Simulation summary

Ge3SSeTe (P3m1) by DFT (PBEsol) -> unit cell volume 131.2 Å³, number of atoms in the cell 6, volume per atom 21.87 Å³